AsSeCl (space group P3m1) (+3% biaxial strain in the (0001) plane) was studied in HSE06+D3 (remark: without LO-TO splitting), where its highest phonon wavenumber at q = 0 (without LO–TO splitting) equals 270 cm^-1. Within PET-OMat-S (machine-learned potential), Y₄AuZn₂Al (space group R-3m) (remark: without LO-TO splitting) is found to have a highest phonon wavenumber at q = 0 (without LO–TO splitting) of 235 cm^-1. Within r²SCAN, BaTe₄O₉ (space group C2/c) (remark: without LO-TO splitting) is found to have a highest phonon wavenumber at q = 0 (without LO–TO splitting) of 792 cm^-1. Within vdW-DF2, Li₂PtSn (space group F-43m) (remark: without LO-TO splitting) is found to have a highest phonon wavenumber at q = 0 (without LO–TO splitting) of 316 cm^-1. Within MACE-MPA-0+D3(BJ) (machine-learned potential), Sr₃Ca₅As₄ (space group C2) (remark: without LO-TO splitting) is found to have a highest phonon wavenumber at q = 0 (without LO–TO splitting) of 205 cm^-1. Cd₃Zn₂SeTe₄ (space group R3m) was studied in Stillinger-Weber (force field) (remark: without LO-TO splitting), where its highest phonon wavenumber at q = 0 (without LO–TO splitting) equals 267 cm^-1. Ti₄PtCu (space group P4/mmm) was studied in GGA-PBEsol (remark: without LO-TO splitting), where its highest phonon wavenumber at q = 0 (without LO–TO splitting) equals 315 cm^-1. VPdCoNi (space group Pmmm) was studied in DFT-LDA (remark: without LO-TO splitting), where its highest phonon wavenumber at q = 0 (without LO–TO splitting) equals 269 cm^-1. CaPtSiGe₂ (space group I4mm) (+2.4% (110) biaxial strain) was studied in r²SCAN (remark: without LO-TO splitting), where its highest phonon wavenumber at q = 0 (without LO–TO splitting) equals 359 cm^-1. SrPtAs₂ (space group Cmcm) was studied in PET-OMat-S (machine-learned potential) (remark: without LO-TO splitting), where its highest phonon wavenumber at q = 0 (without LO–TO splitting) equals 232 cm^-1. Zn₂Pb₃S₃Se₂ (space group R-3m) was studied in PET-MAD-S 1.6 (machine-learned potential) (remark: without LO-TO splitting), where its highest phonon wavenumber at q = 0 (without LO–TO splitting) equals 256 cm^-1. Ta4Fe4Si7 (space group I4/mmm) was studied in r²SCAN (remark: without LO-TO splitting), where its highest phonon wavenumber at q = 0 (without LO–TO splitting) equals 492 cm^-1.